Calculated properties

SrLaAg2Ga2 (space group P-3m1) / hybrid DFT (HSE06) / lowest optical phonon at the zone centre (negative if imaginary): 72.48 cm⁻¹
Hf2CSb (space group P63/mmc) / DFT (r2SCAN) / lowest optical phonon at the zone centre (negative if imaginary): 58.86 cm⁻¹